Calculated properties

WC gives Ta4W (I4/m) a volume of the conventional unit cell (Z = 2) of 172.8 Å³ and a volume per atom of 17.28 Å³.
SevenNet-l3i5 (machine-learned potential) gives Ga8P7As (F-43m) a volume of the conventional unit cell of 1352 Å³, a number of formula units Z of 4 and a volume per atom of 21.12 Å³.
r2SCAN+rVV10 predicts that IrPTe (P213) has a unit cell volume of 221.0 Å³, a number of formula units Z of 4 and a volume per atom of 18.42 Å³.
DFT-PBEsol gives CrB4 (Immm) a unit cell volume (Z = 2) of 72.77 Å³.
PET-OMAD-S (machine-learned potential) gives HfTi2W3N6 (P3m1) a unit cell volume (12 atoms) of 120.7 Å³.
DFT-r2SCAN gives WIr (P4/mmm) a unit cell volume of 29.76 Å³ and a number of atoms in the cell of 2.
DFT-r2SCAN predicts that LiPd2H (P-3m1) has a volume of the conventional unit cell of 45.40 Å³ and a number of formula units Z of 1.
PET-MAD-S 1.6 (machine-learned potential) gives CsLiCdSe2 (P2/c) a volume of the unit cell of 289.2 Å³ and a number of formula units Z of 2.
DFT-r2SCAN predicts that Fe6IrPd4Pt (P4/mmm) has a cell volume (Z = 1) of 165.0 Å³ and a volume per atom of 13.75 Å³.
DFT-PBEsol predicts that Sr3Fe2PbO9 (P-3m1) has a cell volume of 183.8 Å³, a number of formula units Z of 1 and a volume per atom of 12.25 Å³.
DFT (LDA) predicts that V3Te4 (C2/m) has a unit cell volume of 295.2 Å³ and a number of formula units Z of 2.
DFT-r2SCAN gives ZrNbAlC (P-6m2) a cell volume (8 atoms) of 126.4 Å³ and a volume per atom of 15.80 Å³.
LC-ωPBE gives InAlPAs (R3m) a unit cell volume (hexagonal axes) of 558.7 Å³ and a number of formula units Z of 6.
r2SCAN+rVV10 gives K4PdSe4S (Pmm2) a cell volume of 541.2 Å³, a number of atoms in the cell of 20 and a volume per atom of 27.06 Å³.
MS0 gives Co3NiMn4 (Im-3m) a cell volume V of 184.8 Å³, a number of formula units Z of 2 and a volume per atom of 11.55 Å³.
DFT-PBEsol predicts that PdPtSi2 (Pmn21) has a cell volume V (Z = 2) of 117.7 Å³.